Calculated properties

Crystal & Space group & System & Theory & Remark & Result \\
\hline
Al3BC3 & P63cm & Al vacancy, site 6c at 0.35 0 0.89 & r2SCAN with HSE06 band edges & further charges may be stable & zero-phonon line for electron capture in charge state -1 1.43 eV; relaxation energy for electron capture in charge state -1 0.32 eV; mean phonon energy ħω for electron capture at q = -1 88 meV; HR factor S, lower limit (e⁻ capture, charge state -1) 3.6; classical ΔE$_b$ for nonradiative electron capture at charge -1 0.97 eV; emission maximum assuming radiative electron capture by a center of charge -1 1.11 eV \\
O8 Sb2 Te1 & P2$_1$/c & temperature: 300 & DFT-HSE06 & - & lattice thermal cond. κ$_{latt}$ ∥ c (T = 300 K, HSE06, Boltzmann eq.) 24.19 W/mK \\
NiIrGe2 & P21/c & - & BEEF-vdW & - & near-Fermi-level density of states (DOS, window half-width ≈ 0.4 eV) 0.330 states/eV per atom \\
Sr6TiO8 & Fm-3m & Ti on Sr's site & DD-RSH-CAM & further charges may be stable & trap level E$_t$ − E$_v$ (2+/1+) 4.30 eV; trap level E$_t$ − E$_v$ (1+/0) 4.73 eV; donor ionization energy (1+/0) 1.51 eV \\
Ga3 Ni3 Zn1 & R$\bar{3}$m & - & DFT-r2SCAN & - & reflectance at 450 nm 44 %; reflectance at 550 nm 43 %; reflectance at 633 nm 49 %; reflectance at 650 nm 52 % \\
orthorhombic BeSiN$_2$ & Pna2$_1$ & - & PET-OMAD-S (machine-learned potential) & - & energy difference ΔE with respect to the Pca21 phase -108.2 meV per atom \\
Mg2 S1 Te4 Zn3 & R3m & +1.5% biaxial strain in the (11-20) plane & DFT-PBEsol & doubtful & ε(0) 10.2 \\
Ga1 In1 N4 Sc2 & P3m1 & +0.8% uniaxial strain along [0001] & vdW-DF-C09 & - & calculated VBM–CBM gap 1.41 eV \\
Mn1 Sb1 Te3 & Pnma & - & DFT-HSE06 & - & calculated VBM–CBM gap 0.00 eV \\
amorphous Si$_{85}$N$_{15}$ (2.255 g/cm3) & - & - & r2SCAN+rVV10 & a learned potential made the glass & harmonic heat capacity at 500 K 0.862 J g⁻¹ K⁻¹; harmonic heat capacity at 600 K 0.889 J g⁻¹ K⁻¹ \\
Ba1 La2 Mg1 Ru1 & P4/mmm & - & DFT-r2SCAN & - & number of 4d electrons per ruthenium atom in filled states 7.5; barycentre of the filled part of the Ru 4d band referenced to the Fermi energy -2.14 eV \\
Br8 Cs3 Sr1 Tl3 & R$\bar{3}$m & - & r2SCAN+SOC & - & spin-orbit-induced spin splitting in the valence band 0.00 meV; valence-band spin-splitting coefficient α 0.00 eV Å; SOC-induced conduction-band spin splitting 0.00 meV; spin-splitting coefficient α for conduction electrons 0.00 eV Å \\
Al1 Ir1 Mn1 V1 & F$\bar{4}$3m & - & DFT-r2SCAN & - & reflectance dip wavelength 460 nm; reflectance at the dip 60 % \\
Au1 Ca2 Pd2 & C2/c & - & DFT-r2SCAN & - & ħω_p (intraband, unscreened) 3.88 eV; minimum unscreened plasma energy over polarizations 3.68 eV; lowest bulk plasmon energy 8.16 eV; −ε$_1$/ε$_2$ at 633 nm 0.29; solar absorptance α$_s$ (opaque) 44 %; fraction of daylight transmitted by a 10-nm-thick film 36 % \\
Ru-1212 (Sr$_2$GdCu$_2$RuO$_8$) & P4/mmm & - & r2SCAN+U & - & minimum Cu–O interatomic distance 1.93 Å; minimum Ru–O interatomic distance 1.93 Å; minimum Gd–O interatomic distance 2.43 Å; minimum Sr–O interatomic distance 2.74 Å \\
C$_8$H$_2$Cl$_2$O$_4$Zn & P2$_1$/c & - & r2SCAN+rVV10 & - & number of 3d electrons per zinc atom in filled states 9.9; occupied Zn 3d band centre relative to the VBM -4.64 eV; number of 1s electrons per hydrogen atom in filled states 0.7; occupied H 1s band centre relative to the VBM -5.85 eV; number of 2p electrons per carbon atom in filled states 2.4; occupied C 2p band centre relative to the VBM -5.16 eV \\
Cd2 S1 Se1 & I$\bar{4}$2d & - & DFT-HSE06 & - & calculated smallest direct gap 1.76 eV \\
CrB-type VB & Cmcm & (110) surface, ending in V over B & DFT-r2SCAN & - & mean in-plane tensile surface stress 0.6 N/m \\
ScZn2Ga & P4/mmm & - & DFT-r2SCAN & - & ħω_p 6.34 eV; rms Fermi velocity ⟨v_F²⟩^(1/2) 6.99 ×10⁵ m/s; product of resistivity and mean free path 9.33 ×10⁻¹⁶ Ω m²; ω$_p$,min 6.20 eV; maximum plasma energy ħω_p 6.59 eV; ρλ product along the best axis 8.53 ×10⁻¹⁶ Ω m² \\
LaFe3O6 & Iba2 & - & DFT-HSE06 & - & calculated VBM–CBM gap 3.20 eV \\
Mo1 O2 Si1 & P3m1 & - & rev-vdW-DF2 & - & near-Fermi-level density of states (DOS, window half-width ≈ 0.2 eV) 0.367 states/eV per atom; average Fermi velocity 5.290 10⁵ m/s \\
Bi2 Na2 O1 Sc2 & I4/mmm & - & DFT-r2SCAN & - & density of states at the Fermi level with spin-orbit coupling 0.08 per eV per atom \\
CaLaCoRuO6 & P21 & - & r2SCAN+U & - & calculated smallest direct gap 1.22 eV \\
Cd2 P1 Sb3 Sn2 & C2 & holes & r2SCAN+SOC & The undoped crystal's own electrons and holes change the coefficient by 10 μV/K or more up to 10¹⁸ per cm³ at 300 K, up to 10¹⁹ at 600 K and up to 10²⁰ at 900 K, and the second set's often at heavier doping and lower temperature too. Those values, of which some even have their sign reversed, hang on the gap, and on giving electrons and holes the same relaxation time. r2SCAN usually makes a gap too narrow. HSE06 gives these bands a gap of 0.26 eV & maximum power factor divided by relaxation time at 300 K 4.6 ×10¹⁰ W/(m K² s); maximum power factor divided by relaxation time at 600 K 18 ×10¹⁰ W/(m K² s); maximum power factor divided by relaxation time at 900 K 35 ×10¹⁰ W/(m K² s) \\
Rb2 Sc1 Te4 Y1 & P2/m & N$_{\mathrm{Te}}$, site 2m at 0.24 0 0.7, in the growth that favours it most & r2SCAN+rVV10 with HSE06 band edges & - & defect formation energy at the valence band maximum (q = +1) 3.32 eV; defect formation energy at the valence band maximum (q = 0) 2.81 eV; defect formation energy at the valence band maximum (q = -1) 2.85 eV \\
Eu1 Na2 O4 Si1 & I$\bar{4}$2m & - & DFT-r2SCAN & - & average volume per atom 13.0 Å3/atom \\
α-BiAsO$_4$ & - & H$_{\mathrm{i}}$, in the growth that favours it most & r2SCAN with HSE06 band edges & - & defect formation energy at the valence band maximum (q = +1) -2.09 eV; defect formation energy at the valence band maximum (q = 0) 1.62 eV; defect formation energy at the valence band maximum (q = -1) 4.96 eV \\
β-Ga2O3 & C2/m & N on O's site next to S on O's site & DFT-HSE06 & N_O–S_O(+5) may not be converged; the host may rearrange around N_O–S_O(+5) & magnetic moment (q = +5) 0 Bohr magnetons \\
Ag4 Se1 & I4/m & - & DFT-r2SCAN & - & σ$_{abs}$/V for a small spherical nanoparticle in water at λ = 400–700 nm 16 μm²/μm³; σ$_{abs}$/V for a small spherical nanoparticle in water at λ = 700–1350 nm 6.8 μm²/μm³ \\
C5H5AuClNO & P-1 & - & r2SCAN+SOC & - & spin-orbit-induced spin splitting in the valence band 0.00 meV; valence-band spin-splitting coefficient α 0.00 eV Å; SOC-induced conduction-band spin splitting 0.00 meV; spin-splitting coefficient α for conduction electrons 0.00 eV Å \\
Mg1 Y3 Zn2 & P4/mmm & - & DFT-r2SCAN & - & mean Bader charge on yttrium atoms 1.33 e; mean Bader charge on magnesium atoms -0.65 e; mean Bader charge on zinc atoms -1.67 e \\
ZnInAlO4 & Cmcm & electrons & r2SCAN+SOC & - & Seebeck coefficient α for a doping density of 1e+18/cm³ at 900 K -476 μV/K; Seebeck coefficient α for a doping density of 1e+19/cm³ at 900 K -281 μV/K; Seebeck coefficient α for a doping density of 1e+20/cm³ at 900 K -113 μV/K \\